Simulation summary

Crystal; Symmetry; Case; Functional; Result; expt.
rock-salt CTa; -; -; PBEsol; "lattice parameter a 4.440 angstrom; ρ 14.65 g cm⁻³; avg. NN distance rNN 2.220 angstrom"; a = 4.455 Å (B1 (NaCl), MC_x), density = 14.4 g/cm³ (X-ray)
K5Co2Fe3O10; I-42d; -; r2SCAN+U; "ρ 3.47 g cm⁻³; energy above the convex hull of competing phases 9 meV atom⁻¹"; -
Li3RhF6; R3; -; r2SCAN; heat of formation -2.65 eV per atom; -
tetragonal C2SiTi; P-4m2; (110) plane strained biaxially by -2%; PBEsol; "lattice parameter a 3.176 angstrom; cell length c 9.043 angstrom; ρ 3.644 g cm⁻³; avg. NN distance rNN 1.928 angstrom; shortest Si nearest-neighbour distance 1.889 angstrom; distance from Si to its farthest first-shell neighbor 1.913 angstrom"; -